{"formula": "double perovskite Ca2FeWO6", "sg": "P21/c", "xc": "r2SCAN+U", "distance to the next valence band of its spin [eV]": 0.00}
{"formula": "monoclinic CuTi2O10P2", "sg": "P2_1/c", "xc": "r2SCAN", "highest phonon frequency [cm-1]": 1206, "highest longitudinal phonon frequency at gamma [cm-1]": 1205, "mean phonon frequency [cm-1]": 477, "Debye temperature of the mean phonon frequency [K]": 916, "widest phonon gap [cm-1]": 154, "zero point energy [meV/atom]": 88.8}
{"formula": "tetragonal IrNiBaAs2", "sg": "I-4m2", "xc": "r2SCAN", "magnetic moment [μB per atom]": 0.00}
{"formula": "In0.08Ge0.28Te0.59Se0.05 glass", "xc": "r2SCAN with HSE06's shift", "remark": "a learned potential made the glass", "refractive index at 1550 nm": 4.202}
{"formula": "orthorhombic Bi", "sg": "Cmcm", "xc": "r2SCAN+rVV10", "reflectance (450 nm) [%]": 76, "reflectance (550 nm) [%]": 79, "reflectance (633 nm) [%]": 80, "reflectance (650 nm) [%]": 80}
{"formula": "monoclinic BiSe2", "sg": "C2/m", "case": "nanosheet, thickness 1 layer", "xc": "r2SCAN+D3(BJ)", "cleavage energy [J/m²]": 0.44}
{"formula": "film of AlGaAs2 (100) [zincblende (110)] on TiPtGe (100)", "xc": "r2SCAN+rVV10", "work of separation [J/m²]": 1.69, "shortest distance across [Å]": 2.51, "interface dipole [eV]": 0.31}
{"formula": "monoclinic Th3B2C3", "sg": "P2/m", "xc": "r2SCAN", "colour CIELAB (L*)": 68, "colour CIELAB (a*)": 3, "colour CIELAB (b*)": 4, "colour CIELAB (C*)": 5}
{"formula": "orthorhombic SnScSe3", "sg": "Cmc2_1", "xc": "r2SCAN with spin–orbit coupling", "remark": "The undoped crystal's own electrons and holes change the coefficient by 10 μV/K or more up to 10²¹ per cm³ at 300 K, up to 10²¹ at 600 K and up to 10²¹ at 900 K, and the second set's often at heavier doping and lower temperature too. Those values, of which some even have their sign reversed, hang on the overlap, and on giving electrons and holes the same relaxation time. r2SCAN can close a real gap. HSE06 gives these bands no gap", "undoped conductivity over relaxation time (a, 300 K) [×10¹⁸ per Ω m s]": 120, "undoped conductivity over relaxation time (a, 600 K) [×10¹⁸ per Ω m s]": 120, "undoped conductivity over relaxation time (a, 900 K) [×10¹⁸ per Ω m s]": 120, "undoped conductivity over relaxation time (b, 300 K) [×10¹⁸ per Ω m s]": 4.0, "undoped conductivity over relaxation time (b, 600 K) [×10¹⁸ per Ω m s]": 4.0, "undoped conductivity over relaxation time (b, 900 K) [×10¹⁸ per Ω m s]": 4.1}
{"formula": "Tl2SbBr5", "sg": "C2", "xc": "r2SCAN+rVV10", "hole mass (along b) [m_e]": 0.61, "hole mass (at 6° from c) [m_e]": 0.79, "hole mass (at 6° from the normal to the bc plane) [m_e]": 7.0}
{"formula": "rhombohedral TlSrB2O6", "sg": "R-3", "xc": "r2SCAN", "formation energy [eV per atom]": -2.15}
{"formula": "hexagonal Pb3La5I", "sg": "P6_3/mcm", "xc": "r2SCAN", "resistivity times mean free path along worst axis [×10⁻¹⁶ Ω m²]": 91.2, "spin polarisation of current [%]": 89}
{"formula": "C11H15LaO10", "sg": "P-1", "xc": "r2SCAN+rVV10", "electrons per atom (filled shells, C 2p)": 2.5, "band centre from the valence band top (filled shells, C 2p) [eV]": -5.22, "electrons per atom (filled shells, O 2p)": 4.7, "band centre from the valence band top (filled shells, O 2p) [eV]": -4.10}
{"formula": "orthorhombic CuTe", "xc": "r2SCAN+rVV10", "states at the Fermi level per eV per atom of its element (Cu 3d)": 0.17, "states at the Fermi level per eV per atom of its element (Te 5s)": 0.015, "states at the Fermi level per eV per atom of its element (Te 5p)": 0.50}
{"formula": "triclinic C11H11Br2NO5", "sg": "P-1", "xc": "r2SCAN+rVV10", "nearest neighbours (H–O) [Å]": 0.98, "nearest neighbours (C–H) [Å]": 1.08, "nearest neighbours (C–O) [Å]": 1.21, "nearest neighbours (C–N) [Å]": 1.28, "nearest neighbours (C–C) [Å]": 1.33, "nearest neighbours (O–N) [Å]": 1.36}
{"formula": "monoclinic VRa2S4", "sg": "P2_1/m", "xc": "r2SCAN+rVV10 shifted to the HSE06 gap", "calculated onset above band gap [eV]": 0.07, "onset of direct absorption at 10 per μm [eV]": 3.70, "direct absorption at 589 nm [per μm]": 2.3, "efficiency of an ideal solar cell 0.5 μm thick by direct absorption [%]": 16.9}